Calculations on Mn_Zn in monoclinic RbZn4B3O9 (P2/c) (at (0.21, 0.33, 0.56), Wyckoff 4g, synthesis conditions most conducive to this defect) with r²SCAN with HSE06 band edges yield a formation energy (charge +2, Fermi level at VBM) of -2.47 eV, a formation energy (charge +1, Fermi level at VBM) of -1.69 eV and a formation energy (charge -1, Fermi level at VBM) of 5.39 eV. Calculations on Zn_Si in stannite-type ZnCu2SiTe4 (growth conditions giving the lowest defect formation energy) with r²SCAN+rVV10 with HSE06 band edges (remark: further charges may be stable) yield a formation energy (charge 0, Fermi level at VBM) of 1.13 eV and a formation energy (charge -2, Fermi level at VBM) of 1.59 eV. With r²SCAN+rVV10 with HSE06 band edges, we obtain for v_Pt in antifluorite PtK2Cl6 (Fm-3m) (at the chemical potentials of the host's decomposition phases) a formation energy (charge -4, Fermi level at VBM) of 16.85 eV. With r²SCAN with HSE06 band edges, we obtain for F_Se in hexagonal Cs3B6H12Se4Br (P63mc) (6c position, (x, y, z) = (0.23, 0.77, 0.6), μi fixed by equilibrium with the crystal's decomposition products) a formation energy (charge +1, Fermi level at VBM) of 0.96 eV, a formation energy (charge 0, Fermi level at VBM) of 2.52 eV and a formation energy (charge -1, Fermi level at VBM) of 4.97 eV. With r²SCAN with HSE06 band edges, we obtain for Fe on Al's site in Ca3AlN3 (P21/c) (in the growth that favours it most) (remark: further charges may be stable) a formation energy (charge 0, Fermi level at VBM) of 0.89 eV, a formation energy (charge -1, Fermi level at VBM) of 3.44 eV and a formation energy (charge -2, Fermi level at VBM) of 7.05 eV. Calculations on Ca_Sr in tetragonal CaSrO2 (I41/amd) (growth conditions giving the lowest defect formation energy) with r²SCAN with HSE06 band edges yield a formation energy (charge 0, Fermi level at VBM) of 0.00 eV. With r²SCAN with HSE06 band edges, we obtain for Al on Zn's site in Ba3ZnNb2O9 (P-3m1) (in the growth that favours it most) (remark: further charges may be stable) a formation energy (charge +1, Fermi level at VBM) of -3.45 eV. With r²SCAN with HSE06 band edges, we obtain for Ta on Si's site in 3C-SiC (F-43m) (in the growth that favours it most) (remark: further charges may be stable) a formation energy (charge +1, Fermi level at VBM) of 1.59 eV and a formation energy (charge 0, Fermi level at VBM) of 3.78 eV. Calculations on v_Ni in SnNiHf half-Heusler (growth conditions giving the lowest defect formation energy) with r²SCAN with HSE06 band edges yield a formation energy (charge 0, Fermi level at VBM) of 1.17 eV. Calculations on S on As's site in CoAs2 (P21/c) (site 4e at 0.16 0.13 0.83, in the growth that favours it most) with r²SCAN with HSE06 band edges yield a formation energy (charge +1, Fermi level at VBM) of 0.00 eV and a formation energy (charge 0, Fermi level at VBM) of 0.27 eV. With r²SCAN with HSE06 band edges, we obtain for interstitial O in Na2BeB2O5 (C2/c) (in the growth that favours it most) a formation energy (charge +1, Fermi level at VBM) of 2.17 eV, a formation energy (charge 0, Fermi level at VBM) of 2.55 eV, a formation energy (charge -1, Fermi level at VBM) of 5.54 eV and a formation energy (charge -2, Fermi level at VBM) of 8.97 eV. With r²SCAN with HSE06 band edges, we obtain for interstitial Zn in ZnAl2O4 spinel (Fd-3m) (in the growth that favours it most) (remark: further charges may be stable) a formation energy (charge +2, Fermi level at VBM) of -2.43 eV. Calculations on N_O in cubic TiZrBa2O6 (Fm-3m) (growth conditions giving the lowest defect formation energy) with r²SCAN with HSE06 band edges yield a formation energy (charge +3, Fermi level at VBM) of -1.75 eV, a formation energy (charge +2, Fermi level at VBM) of -0.61 eV, a formation energy (charge 0, Fermi level at VBM) of 2.25 eV and a formation energy (charge -1, Fermi level at VBM) of 3.93 eV. With r²SCAN with HSE06 band edges, we obtain for Y on Sr's site in BaSr2F6 (I4/mmm) (in the growth that favours it most) a formation energy (charge +1, Fermi level at VBM) of -7.01 eV. With r²SCAN with HSE06 band edges, we obtain for a Sm dopant on an Au site in Au2(Se2O5)(SeO3)2 (C2/c) (4c position, (x, y, z) = (0.25, 0.25, 0), μi fixed by equilibrium with the crystal's decomposition products) a formation energy (charge +1, Fermi level at VBM) of 0.40 eV and a formation energy (charge 0, Fermi level at VBM) of 1.02 eV. Calculations on F on O's site in ZnV2O6 (Pbcn) (site 8d at 0.25 0.36 0.4, in the growth that favours it most) with r²SCAN with HSE06 band edges (remark: further charges may be stable) yield a formation energy (charge +1, Fermi level at VBM) of -2.33 eV and a formation energy (charge 0, Fermi level at VBM) of 0.45 eV. Calculations on Bi_i in rhombohedral ScBi3O6 (R-3) (growth conditions giving the lowest defect formation energy) with r²SCAN with HSE06 band edges (remark: further charges may be stable) yield a formation energy (charge +3, Fermi level at VBM) of -2.26 eV, a formation energy (charge +1, Fermi level at VBM) of 1.17 eV, a formation energy (charge 0, Fermi level at VBM) of 3.85 eV and a formation energy (charge -1, Fermi level at VBM) of 5.73 eV. With r²SCAN+rVV10 with HSE06 band edges, we obtain for Se_Bi in monoclinic BiSb3Se6 (P21/m) (growth conditions giving the lowest defect formation energy) (remark: further charges may be stable) a formation energy (charge +1, Fermi level at VBM) of 0.81 eV and a formation energy (charge -1, Fermi level at VBM) of 0.86 eV. Calculations on Br on S's site in vysotskite (PdS) (P42/m) (in the growth that favours it most) with r²SCAN with HSE06 band edges (remark: further charges may be stable) yield a formation energy (charge +1, Fermi level at VBM) of 0.13 eV and a formation energy (charge 0, Fermi level at VBM) of 0.96 eV. Calculations on O_i in B-type Dy2O3 (growth conditions giving the lowest defect formation energy) with r²SCAN with HSE06 band edges (remark: further charges may be stable) yield a formation energy (charge 0, Fermi level at VBM) of 1.69 eV, a formation energy (charge -1, Fermi level at VBM) of 4.09 eV and a formation energy (charge -2, Fermi level at VBM) of 6.37 eV. With r²SCAN with HSE06 band edges, we obtain for Cs_i in beta-Cs2I4O11 (at the chemical potentials of the host's decomposition phases) (remark: further charges may be stable) a formation energy (charge +1, Fermi level at VBM) of 0.61 eV. Calculations on O_Se in orthorhombic In2Se3 (Imm2) (defect at 4d (0, 0.35, 0.21), synthesis conditions under which it forms most readily) with r²SCAN+rVV10 with HSE06 band edges yield a formation energy (charge +1, Fermi level at VBM) of 0.86 eV, a formation energy (charge 0, Fermi level at VBM) of 1.05 eV and a formation energy (charge -1, Fermi level at VBM) of 2.80 eV. With r²SCAN with HSE06 band edges, we obtain for v_Ge in cubic In6PtGe2O9 (Fm-3m) (growth conditions giving the lowest defect formation energy) (remark: further charges may be stable) a formation energy (charge +2, Fermi level at VBM) of 7.37 eV, a formation energy (charge 0, Fermi level at VBM) of 7.92 eV, a formation energy (charge -2, Fermi level at VBM) of 8.86 eV, a formation energy (charge -3, Fermi level at VBM) of 8.99 eV and a formation energy (charge -4, Fermi level at VBM) of 10.02 eV. Calculations on interstitial Se in Tl2HfSe3 (P21/m) (in the growth that favours it most) with r²SCAN+rVV10 with HSE06 band edges (remark: further charges may be stable) yield a formation energy (charge 0, Fermi level at VBM) of 1.27 eV, a formation energy (charge -1, Fermi level at VBM) of 2.16 eV and a formation energy (charge -2, Fermi level at VBM) of 2.64 eV.